At the r2SCAN+rVV10 level, Nb5S8 (space group P312) shows a conventional cell volume (39 atoms) of 721.1 Å³.
At the OFR2 level, Sc6HfZr (space group Pmm2) shows a conventional cell volume of 188.4 Å³ and a number of atoms in the cell of 8.
According to PBEsol, NaMgF3 (space group Pnma) has a conventional cell volume of 224.9 Å³, a number of formula units Z of 4 and a volume per atom of 11.25 Å³.
At the r2SCAN level, Ni2TaAl (space group Fm-3m) shows a conventional cell volume of 209.1 Å³, a number of formula units Z of 4 and a volume per atom of 13.07 Å³.
According to PBEsol, SrAgMnAs2 (space group I-4m2) has a conventional cell volume (10 atoms) of 209.1 Å³.
According to HSE06, CaAl2Ge2As4 (space group P-3m1) has a conventional cell volume of 219.1 Å³ and a number of atoms in the cell of 9.
At the r2SCAN level, Ti3MoC4 (space group R-3m) shows a conventional cell volume (hexagonal axes) of 243.7 Å³ and a number of atoms in the cell of 24.
According to r2SCAN, RaPa4O10 (space group I4/mmm) has a conventional cell volume (30 atoms) of 432.6 Å³.
At the r2SCAN+rVV10 level, Rb2PbO2 (space group P-1) shows a conventional cell volume of 487.2 Å³ and a number of formula units Z of 4.
According to r2SCAN+U, Pm5Co2O12 (space group C2/m) has a conventional cell volume (38 atoms) of 516.8 Å³ and a volume per atom of 13.60 Å³.
At the PBE level, La3Y4Pd3 (space group P63mc) shows a conventional cell volume of 578.6 Å³, a number of atoms in the cell of 20 and a volume per atom of 28.93 Å³.
According to SevenNet-l3i5 (machine-learned potential), Cs3NaSe4 (space group Immm) has a conventional cell volume of 663.0 Å³, a number of formula units Z of 2 and a volume per atom of 41.44 Å³.
At the r2SCANh level, ZnGaBS4 (space group I-4) shows a conventional cell volume of 261.5 Å³ and a number of formula units Z of 2.
At the PBEsol level, Sc3Ga2Al3As8 (space group Cmm2) shows a conventional cell volume (32 atoms) of 789.8 Å³.
At the PET-MAD-S 1.6 (machine-learned potential) level, Zn5SeTe4 (space group Cm) shows a conventional cell volume of 545.6 Å³, a number of formula units Z of 2 and a volume per atom of 27.28 Å³.
At the r2SCAN level, Sc2RhAl (space group Fm-3m) shows a conventional cell volume of 287.8 Å³ and a number of atoms in the cell of 16.
At the r2SCAN level, WRu2Pt (space group Cmcm) shows a conventional cell volume (16 atoms) of 229.4 Å³.
According to r2SCAN+rVV10, TlLuTe2 (space group R-3m) has a conventional cell volume (hexagonal axes) of 398.3 Å³, a number of formula units Z of 3 and a volume per atom of 33.19 Å³.
At the r2SCAN+rVV10 level, CsRbI3 (space group Cm) shows a conventional cell volume (10 atoms) of 512.0 Å³ and a volume per atom of 51.20 Å³.
According to BEEF-vdW, Au (space group Cmcm) has a conventional cell volume (4 atoms) of 74.87 Å³.
At the PBE+D3(BJ)-ATM level, Sc3AlN4 (space group P4/mmm) shows a conventional cell volume of 84.93 Å³ and a number of formula units Z of 1.
At the PBEsol level, WPt (space group P4/mmm) shows a conventional cell volume of 30.18 Å³ and a number of formula units Z of 1.
According to PBEsol, CoRu5Ni2Cu6 (space group Amm2) has a conventional cell volume (Z = 2) of 334.7 Å³.
At the r2SCAN level, Ta2VCo2Ru (space group C2/m) shows a conventional cell volume (12 atoms) of 164.0 Å³ and a volume per atom of 13.66 Å³.